Calculated properties

hexagonal Ti2Fe4Zn (No. 191) | r²SCAN | total spin moment 6.38 μB per formula unit
tetragonal Sc2Rh (No. 140) | r²SCAN | magnetic moment 0.00 μB per formula unit
monoclinic HfTe3 (No. 11) | vdW-DF-cx | net moment 0.00 μB/formula unit
cubic Laves phase LaRh2 | vdW-DF3-opt2 | total spin moment 0.00 μB/formula unit
rhombohedral LiCe3N3Te2 (No. 160) | r2SCAN+rVV10 | magnetic moment 0.00 μB per formula unit
tetragonal U4Al7Si5 (No. 139) | r²SCAN | total spin moment per formula unit 0.00 μB
tetragonal U2PdC2 (No. 139) | PBEsol+SOC (remark: doubtful) | net magnetic moment 1.83 μB per formula unit
monoclinic CuF3 (No. 12) | LDA (remark: other calculations of this phase find no net moment) | net magnetic moment 2.00 μB per formula unit
cubic CsRbTe (No. 216) | r2SCAN+rVV10 | magnetic moment 0.00 μB per formula unit
LaNi12B6 (Cmc21) | GGA-PBE | magnetic moment 0.00 μB/formula unit
monoclinic Sr4MgAu (No. 11) | r²SCAN | total spin moment per formula unit 0.28 μB
tetragonal YVSi (No. 129) | r²SCAN | magnetic moment per formula unit 0.60 μB